At the r²SCAN with HSE06 band edges level, Zr(Sc) in double perovskite Ca₂O₆SbSc shows an unpaired electron number in the q = +1 state of 0.00, an unpaired electron number in the q = 0 state of 1 and an unpaired electron number in the q = -1 state of 0.00.
According to r²SCAN+rVV10, S₃SbSc (P2₁/m) has a first-order pressure coefficient of the electronic gap of -82.5 meV/GPa, a calculated band-gap deformation potential dE_g/d ln V of 2.61 eV, a calculated logarithmic volume derivative of the minimum direct bandgap of 2.52 eV and a bulk modulus −V(∂P/∂V) of 31.7 GPa.
At the DFT (PBEsol) level, PtY₂Zn (Amm2) (remark: without LO-TO splitting) shows a top zone-centre optical mode of 192 1/cm.
At the hybrid DFT (HSE06) level, Wᵢ in triclinic La₂O₉W₂ shows a (5+/6+) transition level above the valence band of 1.94 eV, a (5+/6+) transition level below the conduction band of 2.55 eV, a (2+/3+) triple donor level above the valence band of 3.02 eV, a (2+/3+) triple donor level below the conduction band of 1.47 eV, a (+/2+) double donor level above the valence band of 3.64 eV and a (+/2+) double donor level below the conduction band of 0.85 eV.
At the r²SCAN+rVV10 level, C16H13BrO2S (P-1) shows a density of states effective mass for electrons of 4.8 m₀, an effective conduction band density of states (300 K) of 2.6e+20 cm^-3, an energy separation to the next conduction band of 0.02 eV, a valence-band hole effective mass of 3.3 m₀, a valence-band density-of-states effective mass of 4.3 m₀ and a hole effective density of states (Nv) at 300 K of 2.3e+20 cm^-3.
According to r²SCAN+U shifted to the HSE06 gap, CaMnO₄Sn (Imma) has a refractive index extrapolated to infinite wavelength of 1.87, an electronic contribution to the dielectric constant of 3.49, an index of refraction at 589 nm of 1.91, a long-wavelength birefringence of 0.033, a Δn at 589 nm of 0.036 and a direct optical absorption onset E_onset at 1 μm⁻¹ of 4.41 eV.
At the DFT (r2SCAN) level, F₅KSn (C2/c) shows an average electron effective mass of 0.83 m₀.
According to DFT (r2SCAN), Cs₂F₆TlYb (Fm3̄m) has a distance between the nearest ytterbium and fluorine atoms of 2.13 angstrom, a distance between the nearest thallium and fluorine atoms of 2.66 angstrom and a distance between the nearest cesium and fluorine atoms of 3.40 angstrom.